Calculated properties

Calculations on YbCuBi (space group P6<sub>3</sub>/mmc, hexagonal) with DFT (r2SCAN) yield an absorptive part of the interband relative permittivity at 3 eV of 13 and an absorptive part of the interband relative permittivity at 5 eV of 7.9.
Calculations on Mg7Ag5In (space group Imm2) with DFT (r2SCAN) yield an absorptive part of the interband relative permittivity at 3 eV of 4.6 and an absorptive part of the interband relative permittivity at 5 eV of 2.0.